Computed values

Compound; Symmetry; Theory; Magnetic polarization J (spin only) [T]
CoPdAl2 intermetallic; P4/mmm; r2SCAN + spin-orbit coupling; 0.20
TaFe5; Cmmm; r2SCAN + spin-orbit coupling; 1.67
MgNi9Sb2; P4/mmm; r2SCAN + spin-orbit coupling; 0.07
Cr5C2 (chromium carbide); C2/c; r2SCAN + spin-orbit coupling; 0.09
Mn2Pd5Zn intermetallic; Pbam; r2SCAN + spin-orbit coupling; 0.90
Hg2TiV2S6; C2/m; r2SCAN + spin-orbit coupling; 0.12
Co2Ni5Rh5 intermetallic; C2/m; r2SCAN + spin-orbit coupling; 1.00
MnCo4Zn2 intermetallic; Cmmm; r2SCAN + spin-orbit coupling; 1.40
Sc4MnRh5 intermetallic; P4/mmm; r2SCAN + spin-orbit coupling; 0.34
SrNi3 intermetallic; R-3m; r2SCAN + spin-orbit coupling; 0.15
GaCrTaO6; P42nm; r2SCAN + spin-orbit coupling; 0.25
Zr4Fe2In5; P2/m; r2SCAN + spin-orbit coupling; 0.09